First-principles data

Formula	Space group	Theory	Cell volume (8 atoms) [Å³]
TiTa	Pmmn	HISS+SOC	141.2